At the r2SCAN meta-GGA level, La3Zn2Ge4 (space group C2/m) shows an elastic constant (C46) of -1.4 GPa.